First-principles data

Calculations on Co1 Fe1 O6 Pt2 (Cmmm) with r²SCAN yield a cell volume (20 atoms) of 214.2 Å³.
With GGA-PBE, we obtain for K1 Mn2 O6 Y1 (P-6m2) a volume of the conventional unit cell (Z = 1) of 119.5 Å³ and a volume per atom of 11.95 Å³.
With PET-OMat-S (machine-learned potential), we obtain for C5 Si4 Sn1 (P3m1) a unit-cell volume of 116.0 Å³ and a number of atoms in the cell of 10.
With MACE-MPA-0+D3(BJ) (machine-learned potential), we obtain for Al1 Cu2 In1 O4 (P2/m) a unit cell volume of 95.87 Å³ and a number of formula units Z of 1.
With r²SCAN, we obtain for Lu1 Mg1 O6 Sn1 Y1 (P21) a volume of the unit cell of 235.4 Å³ and a number of formula units Z of 2.
Calculations on Au1 In2 Nb1 (P4/mmm) with HSE yield a unit cell volume (4 atoms) of 76.86 Å³.
Calculations on KCuF3 (P4/mbm) with r²SCAN yield a unit cell volume (10 atoms) of 132.7 Å³.
With GGA-PBEsol, we obtain for As4 Ge1 Mg1 Si1 Zn1 (I-4) a unit cell volume (16 atoms) of 367.8 Å³.
Calculations on olivine-type Ca2SnS4 with r²SCAN yield a cell volume of 751.5 Å³, a number of formula units Z of 4 and a volume per atom of 26.84 Å³.
With GGA-PBEsol, we obtain for Ta3 Ti5 (P4/mmm) (remark: doubtful: it relaxed to a cell whose proportions differ from the given one's by over 8%) a unit cell volume of 134.9 Å³ and a number of atoms in the cell of 8.
With HSE, we obtain for Te1 Zr1 (P-6m2) a cell volume V of 47.44 Å³ and a number of formula units Z of 1.
With r²SCAN, we obtain for Ge1 Pd1 Pt1 Si1 (Pm) a unit cell volume (8 atoms) of 125.0 Å³ and a volume per atom of 15.63 Å³.